Calculations on VSnSSe$_{3}$ (P3m1, trigonal) with PBE+D3(BJ) (remark: another spin order may be lower) yield a net moment of 1.05 μB/formula unit.
With HSEsol, we obtain for Mg$_{25}$Al$_{2}$O$_{28}$ (C2/m, monoclinic) a net moment of 0.00 μB/formula unit.
Calculations on FeB (Cmcm, orthorhombic) with WC yield a net moment of 1.46 μB/formula unit.
With r2SCAN, we obtain for MnNi$_{3}$ (Cmmm, orthorhombic) a net moment of 5.7 μB/formula unit.
Calculations on CoCu$_{6}$ (R$\bar{3}$m, rhombohedral) with r2SCAN (remark: another spin order may be lower) yield a net moment of 1.85 μB/formula unit.
With r2SCAN, we obtain for Ca2ZrSi6 (P-3m1) a net moment of 0.00 μB/formula unit.
Calculations on BaRuP$_{2}$O$_{7}$ (P2$_{1}$/c, monoclinic) with r2SCAN+rVV10 yield a net moment of 0.00 μB/formula unit.
Calculations on CsTaV$_{2}$O$_{8}$ (P2$_{1}$/m, monoclinic) with r2SCAN yield a net moment of 0.00 μB/formula unit.